* BaAu3Si (R3m): r²SCAN resistivity × MFP, worst axis 20.0 ×10⁻¹⁶ Ω m²